Computed values

compound	space group	theory	magnetic moment per atom [μB/atom]
RuCo2NiGe2	P3m1	PBEsol	0.15